First-principles data

Compound, Symmetry, Case, Method, Result
tetragonal BaIn3Sn, I4mm, "wavelength: 250, thickness: 10", "PBEsol, for the best-conducting or the mean polarisation", lowest plasmon energy (best-conducting or mean polarization) 10.40 eV
hexagonal Mn2CuSb2, P-6m2, -, r2SCAN+rVV10, max. atomic moment 3.96 Bohr magnetons; spontaneous magnetization 0.95 T; Fermi-level spin polarization magnitude 4 %; FM stabilisation energy against the most favourable competing order 57 meV per magnetic atom
KNaSe, Pnma, -, PBEsol, low-frequency dielectric constant 8.7
half-Heusler LuPdBi, -, -, r2SCAN, magnetic moment 0.00 Bohr magnetons per atom
cubic LiSbSe2, Fd-3m, -, r2SCAN, calculated density 5.12 g/cm³; energy above the convex hull of competing phases 19 meV per atom; cohesive energy Ec 2.99 eV atom⁻¹
LaCrTeO6, P312, -, r2SCAN with spin-orbit coupling in second variation, orbital contribution μL to the moment of the most magnetic atom in r²SCAN -0.027 Bohr magnetons
cubic perovskite CsCdF3, Pm-3m, -, PBE+D3, volume per atom 18.9 Å³ per atom
trigonal BaSn2Sb2, P-3m1, -, PET-MAD-S 1.6 (machine-learned potential), volume per atom 35.5 Å³ per atom
rhombohedral Sb2Se3, R-3m, "two-dimensional (2D) nanosheet, layer count 1", SevenNet-0+D3(BJ) (machine-learned potential), cleaving energy 0.42 J m⁻²
K2Pt5Br12, P-1, -, r2SCAN+rVV10, volume per atom 28.4 Å³ per atom
orthorhombic Na2Zn2AsP, Pmmn, -, r2SCAN, calculated density 3.76 g/cm³; energy above the convex hull of competing phases 2 meV per atom; cohesive energy Ec 2.44 eV atom⁻¹
tetragonal TaRhRu2, P4/mmm, -, PET-OMat-S (machine-learned potential), shear modulus (VRH average) 118.2 GPa; E_VRH 307.2 GPa; c11 358.6 GPa; c12 205.3 GPa; c13 208.9 GPa; c33 337.8 GPa